Calculated properties

Calculations on Sr₈Se₅S₂ [I4/mmm] with r²SCANh yield a unit cell volume of 954.0 Å³ and a number of formula units Z of 2.
Calculations on ZrRu₃C [R3̄m] with r2SCAN meta-GGA yield a cell volume (hexagonal axes, 15 atoms) of 203.0 Å³.
With MS1, we obtain for NbIr₂Ga [I4/mmm] a cell volume V of 118.5 Å³, a number of atoms in the cell of 8 and a volume per atom of 14.81 Å³.
Calculations on BaSr2Ga [Cmcm] with r2SCAN meta-GGA yield a unit cell volume of 694.9 Å³ and a number of formula units Z of 4.
Calculations on Sn₂PbHgSeTe₃ [Amm2] with DFT (PBEsol) yield a conventional cell volume (Z = 2) of 484.4 Å³ and a volume per atom of 30.27 Å³.
Calculations on Sc2YN3 [Immm] with DFT-LDA yield a volume of the unit cell (Z = 2) of 143.2 Å³.
With rSCAN, we obtain for BaPdGa [P6̄m2] a unit cell volume (Z = 1) of 82.24 Å³.
With GFN1-xTB (tight binding), we obtain for ordered Ga₀.₈Al₀.₂As [R3m] a conventional cell volume (hexagonal axes) of 706.8 Å³ and a number of atoms in the cell of 30.
With r2SCAN meta-GGA, we obtain for ScNi₃Ga₂ [C2/m] a unit cell volume of 320.6 Å³ and a number of atoms in the cell of 24.
With r2SCAN meta-GGA, we obtain for YRhPdIn [F-43m] a volume of the conventional unit cell of 297.9 Å³ and a number of formula units Z of 4.
Calculations on cubic BaZrO3 [Pm-3m] with SevenNet-l3i5 (machine-learned potential) yield a cell volume V (Z = 1) of 77.06 Å³.
With r²SCAN-L, we obtain for V₂Pt₃Zn [P4/mmm] a unit cell volume (6 atoms) of 86.12 Å³ and a volume per atom of 14.35 Å³.